Calculated properties

## Ge4SiC3 (P3m1)
r2SCAN results
conventional cell volume: 123.9 Å³
number of atoms in the cell: 8
volume per atom: 15.49 Å³

## K3TmF6 (P21/c)
r2SCAN results
conventional cell volume (20 atoms): 362.2 Å³
volume per atom: 18.11 Å³

## C6HfN6Ru (Fm-3m, No. 225)
r2SCAN results
conventional cell volume (56 atoms): 1205 Å³
volume per atom: 21.51 Å³

## CdCu2Se2SiTe2 (P1, No. 1)
r2SCAN results
conventional cell volume (Z = 1): 201.0 Å³

## CrMo3N4 (R-3m, No. 166)
PBEsol results
conventional cell volume (hexagonal axes): 228.5 Å³
number of formula units Z: 3
volume per atom: 9.523 Å³

## CMg23Pr6 (Fm-3m, No. 225)
r2SCAN results
conventional cell volume (120 atoms): 3007 Å³

## CGeSi9Sn3 (Cm, No. 8)
HSE06 results
conventional cell volume (Z = 2): 588.2 Å³

## M-type gadolinium orthotantalate (C2/c, No. 15)
r2SCAN results
conventional cell volume: 303.4 Å³
number of atoms in the cell: 24

## IMn2P (Cm, No. 8)
SevenNet-0 (machine-learned potential) results
remark: doubtful: it relaxed to a cell whose proportions differ from the given one's by over 8%
conventional cell volume (8 atoms): 172.0 Å³
volume per atom: 21.49 Å³

## HfN2Ti (Pmmn, No. 59)
MACE-MPA-0 (machine-learned potential) results
conventional cell volume: 84.80 Å³
number of formula units Z: 2

## elemental selenium (P3_121, No. 152)
r2SCAN results
remark: doubtful: it relaxed to a cell whose proportions differ from the given one's by over 8%
conventional cell volume (3 atoms): 87.06 Å³

## RaOs2O6 (Cmcm)
r2SCAN results
conventional cell volume: 505.8 Å³
number of formula units Z: 4

## Hg4InSr2Tl (R-3m, No. 166)
PBE results
conventional cell volume (hexagonal axes): 689.2 Å³
number of formula units Z: 3

## Sc8Se3Si4Te (R-3m, No. 166)
PBEsol results
conventional cell volume (hexagonal axes): 979.1 Å³
number of formula units Z: 3

## CuTi3Zn2 (P4/mmm, No. 123)
r2SCAN results
conventional cell volume (Z = 1): 89.86 Å³

## BHf4In2N (P-3m1, No. 164)
r2SCAN results
conventional cell volume: 142.7 Å³
number of atoms in the cell: 8
volume per atom: 17.84 Å³

## HgTe4Zn3 (P-43m, No. 215)
r²SCAN+rVV10 results
conventional cell volume (8 atoms): 237.8 Å³

## SSiTh (I4/mmm, No. 139)
r2SCAN results
conventional cell volume: 263.3 Å³
number of atoms in the cell: 12

## Ag2AuZn (P4/mmm, No. 123)
HISS results
conventional cell volume: 67.10 Å³
number of formula units Z: 1

## LiSnSr (P-6m2, No. 187)
PET-OMAD-S (machine-learned potential) results
conventional cell volume: 81.91 Å³
number of formula units Z: 1
volume per atom: 27.30 Å³

## ReMoO6 (P6/mmm)
PET-OMat-S (machine-learned potential) results
conventional cell volume (24 atoms): 362.3 Å³

## N3Sr3V (Cmcm, No. 63)
PET-OMat-S (machine-learned potential) results
conventional cell volume (Z = 4): 531.8 Å³

## Pt3Sn2Zn3 (R3m, No. 160)
PBEsol results
conventional cell volume (hexagonal axes): 449.8 Å³
number of atoms in the cell: 24
volume per atom: 18.74 Å³

## GaLa2Ni (Amm2, No. 38)
PBEsol results
conventional cell volume: 191.2 Å³
number of formula units Z: 2